- V₃BN [Cmcm]: r2SCAN volume of the unit cell 196.0 Å³, number of formula units Z 4, volume per atom 9.800 Å³
- NiAl [Pnma]: PET-MAD-S 1.6 (machine-learned potential) cell volume 94.82 Å³, number of formula units Z 4
- Co₃AgPd₂Sb₆ [R3̄]: HSE06 unit cell volume (hexagonal axes, 36 atoms) 673.4 Å³
- Ta₃Ga₂ [P4/mbm]: PET-OMAD-S (machine-learned potential) cell volume V 162.0 Å³, number of atoms in the cell 10, volume per atom 16.20 Å³
- SrPb₂SiCl₂ [C2/m]: HISS cell volume (12 atoms) 389.6 Å³
- Ba₂PtSb₃ [Fmmm]: r²SCAN+rVV10 volume of the conventional unit cell (48 atoms) 1567 Å³
- ScSe [P63/mmc]: r2SCAN unit cell volume (Z = 4) 163.8 Å³
- Mn2V3AlS8 [R-3m]: r2SCAN cell volume V (hexagonal axes, Z = 3) 783.7 Å³
- IrCo₂NiAl₄ [R3̄m]: LDA unit-cell volume (hexagonal axes, 24 atoms) 280.5 Å³
- MgHgS₂ [Pmc2₁]: r2SCAN unit cell volume 194.2 Å³, number of formula units Z 2
- Ga₄Al₂N₅As [Cm]: r2SCAN conventional cell volume 305.0 Å³, number of formula units Z 2, volume per atom 12.71 Å³
- antifluorite Na₂S: PBEsol cell volume V 275.5 Å³, number of formula units Z 4
- NiAs-type AlP: r2SCAN unit cell volume (4 atoms) 63.96 Å³
- La₃Ni₂N₆ [I4/mmm]: PET-OMat-S (machine-learned potential) conventional cell volume 294.1 Å³, number of formula units Z 2
- Cd₅Hg₂Te₇ [R3m]: PBEsol unit cell volume (hexagonal axes, 42 atoms) 1442 Å³
- In3Al2Sb3As2 [Cm]: SevenNet-0+D3(BJ) (machine-learned potential) unit cell volume 593.1 Å³, number of atoms in the cell 20, volume per atom 29.65 Å³